## Ba2TaSnO6 in No. 225
r2SCAN results
cell volume: 598.7 Å³
number of formula units Z: 4
volume per atom: 14.97 Å³

## Sr2BiGeS5 in No. 36
r²SCAN+rVV10 results
cell volume: 886.3 Å³
number of atoms in the cell: 36

## HfCuGa in P63/mmc
r2SCAN results
cell volume (6 atoms): 95.82 Å³

## Co4Ni in No. 71
HSE06 results
remark: doubtful: the cell isn't fully relaxed
cell volume (10 atoms): 115.9 Å³
volume per atom: 11.59 Å³

## otavite (CdCO3)
r2SCAN results
cell volume (hexagonal axes, 30 atoms): 347.5 Å³

## MgZnO2 in No. 12
rigid-ion Morse (force field) results
cell volume (24 atoms): 222.9 Å³

## InGaSSe in No. 156
MACE-MPA-0+D3(BJ) (machine-learned potential) results
cell volume: 207.2 Å³
number of formula units Z: 2

## NpOBr4 in I4/m
r²SCAN+rVV10 results
cell volume (12 atoms): 356.8 Å³
volume per atom: 29.73 Å³

## Mg2SnSiP4 in I-4
r2SCAN results
cell volume: 366.3 Å³
number of atoms in the cell: 16

## La8Sb5S3 in No. 166
MS1 results
cell volume (hexagonal axes): 1497 Å³
number of formula units Z: 3

## TiSiC2 in No. 115
PBEsol results
cell volume (4 atoms): 46.53 Å³

## Pb2HgTe3 in No. 164
LDA results
cell volume (6 atoms): 180.7 Å³
volume per atom: 30.11 Å³

## rock-salt YTe in No. 225
LAK results
cell volume: 244.0 Å³
number of formula units Z: 4

## CsPbFBr2 in No. 123
PBE+D3 results
cell volume: 178.4 Å³
number of formula units Z: 1
volume per atom: 35.68 Å³

## Ir2Ga in Pnma
r2SCAN results
cell volume: 169.1 Å³
number of formula units Z: 4

## NiAs-type CrSe in P63/mmc
r2SCAN results
cell volume (Z = 2): 77.00 Å³
volume per atom: 19.25 Å³